Computed values

crystal  space group  case  method  remark  result
A-type Pr₂O₃  -  -  DFT (r2SCAN)  -  maximum phonon frequency 581 cm^-1; highest long-wavelength LO phonon frequency ω_LO 581 cm^-1; ⟨ω_ph⟩ 276 cm^-1; Debye temperature θ_D from the average phonon frequency 529 K; largest frequency gap in the phonon band structure 0 cm^-1; ZPVE 51.3 meV per atom
ZnAl2S4  Pm  -  DFT (r2SCAN)  -  effective mass of electrons 0.31 m_0
Pm2O3  Ia-3  -  DFT (r2SCAN)  -  ΔE_f -3.67 eV per atom
thortveitite-type Lu₂Si₂O₇(110)/tetragonal GeO₂(100) junction  -  -  r2SCAN+rVV10 with HSE06 band edges  -  hole barrier from Lu₂Si₂O₇ into GeO₂ 0.865 eV; electron barrier from GeO₂ into Lu₂Si₂O₇ 3.84 eV
La₂MgRh₅B₂  P4/mbm, #127  -  DFT (r2SCAN)  -  number of 2p electrons per boron atom in filled states 2.3; normalized first moment of the occupied B 2p projected density of states about E_F -3.97 eV
KTl₂TaBr₈  P1̄, #2  -  r2SCAN+rVV10  -  energy above hull (E_hull) 55 meV per atom; E_coh 3.29 eV per atom; crystal density 5.17 g cm⁻³; ΔE_f with SOC -1.106 eV per atom
rhombohedral PdCoO₂(0001)/ferroelectric orthorhombic ZrO₂(210) stack  -  -  r2SCAN+rVV10  this method failed a lab check: work of separation  interfacial work of separation 2.25 J/m²
A15 Mo3Sn  Pm-3n  -  DFT (r2SCAN)  -  ΔE_f 0.06 eV per atom
SrLa₂Ru  R3m, #160  -  DFT (r2SCAN)  -  reflectivity for light of wavelength 450 nm 51 %; reflectivity for light of wavelength 550 nm 51 %; reflectivity for light of wavelength 633 nm 51 %; reflectivity for light of wavelength 650 nm 51 %
Nb2Pt  I4/mcm  -0.8% biaxial strain in the (001) plane  DFT-PBEsol  -  minimum optical phonon frequency ω_min at the Γ point (imaginary modes negative) 90.17 cm^-1
YAu₃  Pmmn, #59  (010) surface, a half-occupied layer of Au termination above a half-occupied layer of Au and YAu  DFT (r2SCAN)  -  surface energy γ 1.07 J/m²
BaGaAlS₄  P4/nbm, #125  -  r2SCAN+rVV10  -  nearest-neighbour Al–S distance 2.26 Å; nearest-neighbour Ga–S distance 2.29 Å; nearest-neighbour Ba–S distance 3.26 Å
CdZnTe₂  Cm, #8  -  r2SCAN+rVV10 shifted to the HSE06 gap  -  calculated optical absorption onset relative to E_g 0.08 eV; E_onset (direct absorption, α = 10/μm) 3.00 eV; direct absorption coefficient at 589 nm 2.9 per μm; ideal PCE at 0.5 μm absorber thickness (direct transitions only) 23.5 %
VMo₄Sn  Cmmm, #65  -  DFT (r2SCAN)  -  atomic volume 16.0 Å³ per atom
BaMnAl4  Pmma  -  DFT (r2SCAN)  -  bulk modulus 48 GPa
Tl3ScF6  Fm-3m  -  DFT (r2SCAN)  -  energy above hull (E_hull) 51 meV per atom; E_coh 4.38 eV per atom; crystal density 6.57 g cm⁻³; ΔE_f with SOC -2.760 eV per atom
hexagonal Dy(101̄0)/cubic Y₂O₃(110) stack  -  -  r2SCAN+rVV10  this method failed a lab check: work of separation  interfacial work of separation 2.14 J/m²
PtTeS/WSeTe heterobilayer  -  -  r2SCAN+rVV10 with HSE06 band edges  unreliable, as it has next to no gap; this method failed a lab check: barrier for holes  hole barrier from WSeTe into PtTeS 1.32 eV
Tl₃PO₄  P6₃, #173  -  DFT (r2SCAN)  signs depend on the cell's orientation  r33 (ionic) 6.21 pm/V; r51 (ionic) -0.61 pm/V; r13 (ionic) 0.19 pm/V; r41 (ionic) -0.23 pm/V
Lu₂PaNbO₈  I4̄, #82  ion: O, by: vacancy, directions: 3  HSE06 (on a learned potential's structures, which DFT didn't relax again where its forces were small, with any size correction from that potential's own relaxations, and in HSE06's lattice)  -  HSE06 migration energy for three-dimensional vacancy-mediated O diffusion 0.79 eV
Tl3Pb2NpSe6  C2/m  -  r2SCAN+rVV10  -  ΔE_f -0.80 eV per atom
La₃YAu₄Pb₄  C2/m, #12  -  PET-OMat-S (machine-learned potential)  -  ΔE_f -0.64 eV per atom
Rh2TiIn  I4/mmm  -  DFT (r2SCAN)  -  number of 5p electrons per indium atom in filled states 2.3; normalized first moment of the occupied In 5p projected density of states about E_F -3.64 eV
Ta₂CoB₃  P6/mmm, #191  (112̄1) surface, spin polarisation off  DFT (r2SCAN)  -  surface energy γ 2.94 J/m²